r2SCAN predicts that Tm2Co7B3 (space group P6/mmm) has an energy above hull of 23 meV/atom, a density of 9.62 g/cm³ and a net moment without 4f moments of 5.69 μB per formula unit. r²SCAN+rVV10, from the optical spectrum predicts that In3SnO6 (space group R3) has a plasma energy of the free electrons of 3.46 eV.